cubic Co6Ba4O13 (I-43m, No. 217)
functional: r2SCAN+U
volume of the unit cell (Z = 2): 835.8 Å³

cubic TaGe (Fm-3m, No. 225)
functional: PET-OMAD-S (machine-learned potential)
volume of the unit cell: 140.2 Å³
number of atoms in the cell: 8

orthorhombic BiY4Te3 (Cmmm, No. 65)
functional: DFT-r2SCAN
volume of the unit cell (16 atoms): 477.9 Å³
volume per atom: 29.87 Å³

wurtzite GaN (P63mc)
functional: r2SCAN+D3(BJ)
volume of the unit cell: 46.38 Å³
number of formula units Z: 2
volume per atom: 11.59 Å³

orthorhombic NbCsTe3 (C222_1, No. 20)
functional: r2SCAN+rVV10
volume of the unit cell (20 atoms): 709.0 Å³
volume per atom: 35.45 Å³

orthorhombic BiMg3Sb5 (I2_12_12_1, No. 24)
functional: r2SCAN+rVV10
volume of the unit cell (36 atoms): 1117 Å³

tetragonal Al4AuRh3 (P4/mmm, No. 123)
functional: PET-OMat-S (machine-learned potential)
volume of the unit cell (Z = 1): 114.3 Å³

tetragonal Ru2MgO6 (P4_2/mnm, No. 136)
functional: DFT-r2SCAN
volume of the unit cell: 191.2 Å³
number of formula units Z: 2

monoclinic VRb2Se3 (C2/m, No. 12)
functional: DFT-r2SCAN
volume of the unit cell: 821.8 Å³
number of formula units Z: 4

rhombohedral zinc orthosilicate (Zn2SiO4) (R-3, No. 148)
functional: optB86b-vdW
volume of the unit cell (hexagonal axes): 1590 Å³
number of atoms in the cell: 126
volume per atom: 12.62 Å³

HgO (P3221)
functional: rev-vdW-DF2
remark: doubtful: two programs disagree under rev-vdW-DF2
volume of the unit cell: 99.85 Å³
number of formula units Z: 3

tetragonal AlLaBaO4 (I4mm, No. 107)
functional: r2SCAN+rVV10
volume of the unit cell (14 atoms): 188.2 Å³